CdCu (space group P-6m2)
functional: PBEsol
volume of the conventional unit cell (2 atoms): 31.30 Å³

InYAl$_{2}$N$_{4}$ (space group P$\bar{4}$2m)
functional: PBE
unit cell volume: 109.1 Å³
number of atoms in the cell: 8